Calculated properties

[r2SCAN+SOC] corundum-type Mg₄Nb₂O₉, holes: S (600 K, doping 1e+18 cm⁻³) = 811 uV/K, S (600 K, doping 1e+19 cm⁻³) = 613 uV/K, S (600 K, doping 1e+20 cm⁻³) = 415 uV/K, S (600 K, doping 1e+21 cm⁻³) = 218 uV/K